HSE06 predicts that a Pd atom occupying an In site (PdIn) in a-O-In (40 at.% In, balance O) (avg. over sites) (remark: this method missed its lab check; a learned potential made the glass) has a vertical charge transition level above the VBM, charge 0 to +1 of 0.10 eV, a vertical charge transition level below the CBM, charge 0 to +1 of 2.02 eV, a vertical charge transition level above the VBM, charge -1 to 0 of 0.60 eV, a vertical charge transition level below the CBM, charge -1 to 0 of 1.52 eV, a vertical charge transition level above the VBM, charge -2 to -1 of 1.80 eV and a vertical charge transition level below the CBM, charge -2 to -1 of 0.31 eV.